- In2AlP2As [I-4m2]: GFN1-xTB (tight binding) softest optical mode frequency at q = 0 (negative if unstable) 32.59 cm^-1
- MoAlN2 [P3m1]: GGA-PBEsol softest optical mode frequency at q = 0 (negative if unstable) 165.0 cm^-1
- W2RuPt [Pmm2]: r2SCAN meta-GGA softest optical mode frequency at q = 0 (negative if unstable) 76.49 cm^-1
- ordered Mg₀.₅Zn₀.₅Se [R-3m], +1.12% shear strain between [11-20] and [0001]: GGA-PBEsol softest optical mode frequency at q = 0 (negative if unstable) 54.01 cm^-1